Computed values

Compound  Symmetry  Functional  Result
C$_{13}$H$_{9}$F$_{2}$NO  P$\bar{1}$  r2SCAN+rVV10  electric field gradient V$_{zz}$ at O -15.1 ×10²¹ V/m²; EFG asymmetry (O) 0.28; magnitude of e²qQ/h at the O site 9.37 MHz; O NQR frequency ν$_{NQR}$ (highest line) 2.77 MHz; electric field gradient V$_{zz}$ at N -7.47 ×10²¹ V/m²; EFG asymmetry (N) 0.24
SrNi$_{4}$As$_{3}$  P4/mmm  r²SCAN  electric field gradient V$_{zz}$ at Sr -1.64 ×10²¹ V/m²; EFG asymmetry (Sr) 0.00; magnitude of e²qQ/h at the Sr site 12.1 MHz; Sr NQR frequency ν$_{NQR}$ (highest line) 2.02 MHz; electric field gradient V$_{zz}$ at Ni -1.22 ×10²¹ V/m²; EFG asymmetry (Ni) 0.49
ZrAuSn$_{2}$  P4/nmm  r²SCAN  electric field gradient V$_{zz}$ at Zr -1.83 ×10²¹ V/m²; EFG asymmetry (Zr) 0.00; magnitude of e²qQ/h at the Zr site 7.80 MHz; Zr NQR frequency ν$_{NQR}$ (highest line) 2.34 MHz
FeAsO4  I-4  r2SCAN+U  electric field gradient V$_{zz}$ at Fe 0.71 ×10²¹ V/m²; EFG asymmetry (Fe) 0.00; electric field gradient V$_{zz}$ at As 0.00 ×10²¹ V/m²; electric field gradient V$_{zz}$ at O 12.9 ×10²¹ V/m²; EFG asymmetry (O) 0.24; magnitude of e²qQ/h at the O site 7.97 MHz
ZrRhPtGa  I$\bar{4}$m2  r²SCAN  electric field gradient V$_{zz}$ at Zr -2.04 ×10²¹ V/m²; EFG asymmetry (Zr) 0.00; magnitude of e²qQ/h at the Zr site 8.69 MHz; Zr NQR frequency ν$_{NQR}$ (highest line) 2.61 MHz; electric field gradient V$_{zz}$ at Rh -4.13 ×10²¹ V/m²; EFG asymmetry (Rh) 0.00
Y$_{5}$CTe$_{5}$  C2/m  r2SCAN+rVV10  electric field gradient V$_{zz}$ at C 2.20 ×10²¹ V/m²; EFG asymmetry (C) 0.27
BaMg$_{4}$Pd$_{2}$  P4$_{2}$/mnm  r²SCAN  electric field gradient V$_{zz}$ at Ba -4.99 ×10²¹ V/m²; EFG asymmetry (Ba) 0.87; magnitude of e²qQ/h at the Ba site 28.5 MHz; Ba NQR frequency ν$_{NQR}$ (highest line) 15.9 MHz; electric field gradient V$_{zz}$ at Mg 1.50 ×10²¹ V/m²; EFG asymmetry (Mg) 0.43
SrPb$_{2}$MnBr$_{8}$  P2/m  r2SCAN+U+rVV10  electric field gradient V$_{zz}$ at Sr 3.19 ×10²¹ V/m²; EFG asymmetry (Sr) 0.67; magnitude of e²qQ/h at the Sr site 23.5 MHz; Sr NQR frequency ν$_{NQR}$ (highest line) 3.78 MHz; electric field gradient V$_{zz}$ at Pb 3.21 ×10²¹ V/m²; EFG asymmetry (Pb) 0.80
AgIrO3  P-1  r²SCAN  electric field gradient V$_{zz}$ at Ag 4.40 ×10²¹ V/m²; EFG asymmetry (Ag) 0.91
Fr3SiSe3  C2/m  r2SCAN+rVV10  electric field gradient V$_{zz}$ at Si -2.19 ×10²¹ V/m²; EFG asymmetry (Si) 0.03
LBO (LBO)  -  r²SCAN  electric field gradient V$_{zz}$ at Li 0.198 ×10²¹ V/m²; EFG asymmetry (Li) 0.28; magnitude of e²qQ/h at the Li site 0.192 MHz; Li NQR frequency ν$_{NQR}$ (highest line) 0.097 MHz
Zr$_{2}$MoIn  P4/mmm  r²SCAN  electric field gradient V$_{zz}$ at Zr 2.76 ×10²¹ V/m²; EFG asymmetry (Zr) 0.00; magnitude of e²qQ/h at the Zr site 11.7 MHz; Zr NQR frequency ν$_{NQR}$ (highest line) 3.52 MHz; electric field gradient V$_{zz}$ at Mo 8.81 ×10²¹ V/m²; EFG asymmetry (Mo) 0.00
La$_{2}$ZrCo$_{9}$  R$\bar{3}$m  r²SCAN  electric field gradient V$_{zz}$ at La -10.9 ×10²¹ V/m²; EFG asymmetry (La) 0.00; magnitude of e²qQ/h at the La site 54.2 MHz; La NQR frequency ν$_{NQR}$ (highest line) 11.6 MHz; electric field gradient V$_{zz}$ at Zr 7.78 ×10²¹ V/m²; EFG asymmetry (Zr) 0.00
Sr$_{3}$ZnO  Pm$\bar{3}$m  r2SCAN+rVV10  electric field gradient V$_{zz}$ at Sr -8.63 ×10²¹ V/m²; EFG asymmetry (Sr) 0.03; magnitude of e²qQ/h at the Sr site 63.6 MHz; Sr NQR frequency ν$_{NQR}$ (highest line) 10.6 MHz; electric field gradient V$_{zz}$ at Zn 0.68 ×10²¹ V/m²; EFG asymmetry (Zn) 0.00
LiBa$_{2}$AgO$_{4}$  P4/mmm  r²SCAN  electric field gradient V$_{zz}$ at Li 0.44 ×10²¹ V/m²; EFG asymmetry (Li) 0.00; magnitude of e²qQ/h at the Li site 0.423 MHz; Li NQR frequency ν$_{NQR}$ (highest line) 0.212 MHz; electric field gradient V$_{zz}$ at Ag 5.67 ×10²¹ V/m²; EFG asymmetry (Ag) 0.00
Sc2SiSe  R-3m  r²SCAN  electric field gradient V$_{zz}$ at Sc 0.16 ×10²¹ V/m²; EFG asymmetry (Sc) 0.00; magnitude of e²qQ/h at the Sc site 0.855 MHz; Sc NQR frequency ν$_{NQR}$ (highest line) 0.183 MHz; electric field gradient V$_{zz}$ at Si -0.87 ×10²¹ V/m²; EFG asymmetry (Si) 0.00